{"compound": "trigonal Be2Cu2O5", "space_group": "#164", "method": "r²SCAN", "cell volume [Å³]": 76.59, "number of atoms in the cell": 9, "volume per atom [Å³]": 8.510}
{"compound": "orthorhombic IrO5Ru", "space_group": "#20", "method": "r²SCAN+rVV10", "cell volume (28 atoms) [Å³]": 292.3}
{"compound": "rhombohedral AsBiSe2Te", "space_group": "#166", "method": "r²SCAN+D3(BJ)", "cell volume (hexagonal axes, 30 atoms) [Å³]": 822.3}
{"compound": "cubic ScYZn2", "space_group": "#225", "method": "LDA", "cell volume (Z = 4) [Å³]": 306.3}
{"compound": "tetragonal ordered Hf1.5Ti0.5Rh", "space_group": "#99", "method": "PBEsol", "cell volume (6 atoms) [Å³]": 104.1}
{"compound": "O3-CrKO2", "method": "r²SCAN", "cell volume (hexagonal axes) [Å³]": 143.3, "number of formula units Z": 3}
{"compound": "monoclinic PtSe4Ta", "space_group": "#10", "method": "PBE+D3(BJ)", "cell volume (6 atoms) [Å³]": 130.4}
{"compound": "cubic perovskite BaO3Ru", "method": "PBE", "cell volume [Å³]": 66.81, "number of atoms in the cell": 5}
{"compound": "hexagonal BaPPt", "space_group": "#194", "method": "r²SCAN", "cell volume [Å³]": 145.3, "number of atoms in the cell": 6}
{"compound": "trigonal CaMg2N2", "space_group": "#164", "method": "PBE", "cell volume (5 atoms) [Å³]": 66.95, "volume per atom [Å³]": 13.39}
{"compound": "hexagonal Au5Na", "space_group": "#191", "method": "PET-OMAD-S (machine-learned potential)", "cell volume [Å³]": 119.5, "number of atoms in the cell": 6}
{"compound": "rhombohedral CoFeSb2Ti2", "space_group": "#160", "method": "SevenNet-0 (machine-learned potential)", "cell volume (hexagonal axes) [Å³]": 307.9, "number of atoms in the cell": 18}
{"compound": "tetragonal CrTi2Zn", "space_group": "#123", "method": "MS-PBEl", "cell volume (4 atoms) [Å³]": 58.81}
{"compound": "FeAu4Cu3", "space_group": "Pmmm", "method": "r²SCAN", "cell volume (Z = 1) [Å³]": 117.9, "volume per atom [Å³]": 14.74}
{"compound": "cubic Ca6HfO8", "space_group": "#225", "method": "PBEsol", "cell volume [Å³]": 853.7, "number of atoms in the cell": 60}
{"compound": "trigonal CGePbSn", "space_group": "#156", "method": "PET-OMat-S (machine-learned potential)", "cell volume [Å³]": 287.7, "number of formula units Z": 3}
{"compound": "Mg3HfZr5N3", "space_group": "Cm", "method": "r²SCAN", "cell volume [Å³]": 429.2, "number of atoms in the cell": 24, "volume per atom [Å³]": 17.88}
{"compound": "orthorhombic BCr", "method": "PBEsol", "cell volume [Å³]": 65.12, "number of atoms in the cell": 8}
{"compound": "Sr3Cu2Si3", "space_group": "Cmcm", "method": "r²SCAN", "cell volume [Å³]": 762.2, "number of formula units Z": 4}
{"compound": "wurtzite AsGa", "method": "HSE06", "cell volume (4 atoms) [Å³]": 91.76, "volume per atom [Å³]": 22.94}
{"compound": "NaNiCoVO6", "space_group": "C2", "method": "r²SCAN+U", "cell volume (40 atoms) [Å³]": 481.6}
{"compound": "Fe2Pd2Pt", "space_group": "I4/mmm", "method": "r²SCAN", "cell volume [Å³]": 140.5, "number of atoms in the cell": 10}
{"compound": "zincblende Si0.5Ge0.5", "space_group": "#216", "method": "LAK", "cell volume (8 atoms) [Å³]": 177.2, "volume per atom [Å³]": 22.15}
{"compound": "tetragonal AsCdCu", "space_group": "#109", "method": "PET-OMat-S (machine-learned potential)", "cell volume (12 atoms) [Å³]": 233.2}